When tetragonal Eu<sub>2</sub>CaAsBr<sub>3</sub> in P4/mmm is calculated with DFT-HSE06, the computed electronic band gap is 0.9 eV.
When As vacancy in BaAs2O6 in C2/c (site 4e at 0 0.69 0.25) is calculated with r2SCAN with HSE06 band edges, the unpaired electron count at charge -5 is 0.00.
When L12 TiPd3 in Pm-3m (-1% biaxial strain in the (111) plane) is calculated with MEAM (force field), the ΔE vs. the undeformed cell is 2.838 meV per atom and the mean biaxial stress (tension positive) is -3.130 GPa.
When tetragonal Rh<sub>4</sub>FeSc<sub>2</sub>SiB<sub>2</sub> in P4/mbm is calculated with a learned potential, on a structure that the potential relaxed and DFT didn't, the volume of the MLFF-optimized structure without DFT optimization is 12.24 Å³ per atom, the ΔE<sub>f</sub> with both energy and relaxation from an ML potential instead of DFT is -0.883 eV per atom and the ML-potential decomposition energy (negative if stable, structure relaxed by the potential and not by DFT) is -21 meV per atom.